Calculated properties

orthorhombic RaTa8O14 (Pbam, No. 55)
functional: r2SCAN
lattice contribution to the thermal conductivity at 300 K, maximized over direction (Boltzmann equation, r2SCAN functional): 10.87 W/(m K)

trigonal CaMgZnAs2 (P3m1, No. 156), temperature: 300
functional: r2SCAN+rVV10
lattice contribution to the thermal conductivity at 300 K, maximized over direction (Boltzmann equation, r2SCAN functional): 5.35 W/(m K)
isotopically pure average lattice thermal conductivity at 300 K (r2SCAN, BTE): 4.91 W/(m K)
τ_4ph⁻¹/τ_tot⁻¹ for heat-carrying modes (r2SCAN-BTE, T = 300 K): 9.1 %
cutoff MFP giving half of the total lattice thermal conductivity at 300 K by the BTE with the r2SCAN meta-GGA: 22.2 nm
a-axis lattice thermal conductivity at 300 K (r2SCAN, phonon BTE): 5.35 W/(m K)
lattice thermal conductivity along the b axis at 300 K (BTE, r2SCAN): 5.35 W/(m K)

orthorhombic CaSn2O5 (Cmcm, No. 63)
functional: r2SCAN
lattice contribution to the thermal conductivity at 300 K, maximized over direction (Boltzmann equation, r2SCAN functional): 5.27 W/(m K)

orthorhombic SiS2 (Ibam)
functional: r2SCAN+rVV10
lattice contribution to the thermal conductivity at 300 K, maximized over direction (Boltzmann equation, r2SCAN functional): 35.25 W/(m K)